Simulation summary

Calculations on KMn(HSO4)(SO4)·2H2O [P1] with r2SCAN+U yield a hull distance of 3 meV atom⁻¹ and a theoretical density of 2.50 g/cm^3. With r2SCAN, we obtain for ordered Rb0.5K0.5RhO2 [P-6m2] a hull distance of 4 meV atom⁻¹, an E_coh of 4.21 eV atom⁻¹ and a theoretical density of 6.29 g/cm^3. Calculations on CoCrF6K [P-1] with r2SCAN+U yield a hull distance of 24 meV atom⁻¹ and a theoretical density of 3.19 g/cm^3. With r2SCAN, we obtain for CoH3Lu [Cmcm] a hull distance of 15 meV atom⁻¹, an E_coh of 3.75 eV atom⁻¹ and a theoretical density of 9.13 g/cm^3. With r2SCAN, we obtain for AgF8KTl2 [Pmmm] a hull distance of 38 meV atom⁻¹, an E_coh of 3.29 eV atom⁻¹, a theoretical density of 6.75 g/cm^3 and a formation energy with SOC of -2.026 eV atom⁻¹. Calculations on AmSb5O12 [R-3m] with r2SCAN yield a hull distance of 11 meV atom⁻¹, an E_coh of 4.50 eV atom⁻¹, a theoretical density of 6.92 g/cm^3 and a formation energy with SOC of -1.765 eV atom⁻¹. With r2SCAN, we obtain for F6IrNa3 [P21/c] a hull distance of 4 meV atom⁻¹, an E_coh of 4.03 eV atom⁻¹, a theoretical density of 4.92 g/cm^3 and a formation energy with SOC of -2.480 eV atom⁻¹. With r2SCAN, we obtain for Cs2F12PuZn3 [R-3m] a hull distance of 35 meV atom⁻¹, an E_coh of 4.13 eV atom⁻¹, a theoretical density of 5.21 g/cm^3 and a formation energy with SOC of -3.032 eV atom⁻¹. With r2SCAN+U, we obtain for Mn3O8Zn2 [C2/m] a hull distance of 10 meV atom⁻¹ and a theoretical density of 5.29 g/cm^3. When Mn3O8Zn2 (ordered spinel) is measured, the density is 5.06 g/cm³ (X-ray density). Calculations on CsLaTe3Zn [Cmcm] with r2SCAN+rVV10 yield a hull distance of 0.0 meV atom⁻¹, an E_coh of 3.72 eV atom⁻¹, a theoretical density of 5.22 g/cm^3 and a formation energy with SOC of -1.348 eV atom⁻¹. Measurements on it find a density of 5.248 g/cm³ (orthorhombic, 153 K, calculated from X-ray cell). With r2SCAN, we obtain for SrTiO3 [Imma] a hull distance of 0.0 meV atom⁻¹, an E_coh of 6.45 eV atom⁻¹ and a theoretical density of 5.11 g/cm^3. Experimentally, SrTiO3 (perovskite, Pm-3m) has a density of 5.12 g/cm³ (from unit-cell volume). With r2SCAN+rVV10, we obtain for S2Se2SnZr [Pmn21] a hull distance of 91 meV atom⁻¹, an E_coh of 4.53 eV atom⁻¹, a theoretical density of 4.79 g/cm^3 and a formation energy with SOC of -1.027 eV atom⁻¹. Calculations on O6PbSbTa [P-31c] with r2SCAN yield a hull distance of 51 meV atom⁻¹, an E_coh of 5.48 eV atom⁻¹, a theoretical density of 7.62 g/cm^3 and a formation energy with SOC of -2.063 eV atom⁻¹. With r2SCAN, we obtain for IrK2Nd2O7 [R-3c] (remark: 4f levels left out) a hull distance of 0.0 meV atom⁻¹, a theoretical density of 6.29 g/cm^3, a net magnetic moment excluding 4f moments of 0.00 μB per formula unit and a formation energy with SOC of -2.287 eV atom⁻¹. With r2SCAN, we obtain for Nd2TiO5 [Pnma] (remark: 4f levels left out) a hull distance of 0.0 meV atom⁻¹ and a theoretical density of 5.83 g/cm^3. Calculations on (NH4)2Co(SO4)2·6H2O Tutton salt with r2SCAN+U+rVV10 yield a hull distance of 0.0 meV atom⁻¹ and a theoretical density of 1.99 g/cm^3. As measured, it has a density of 1.902 g/cm³ (Tutton salt).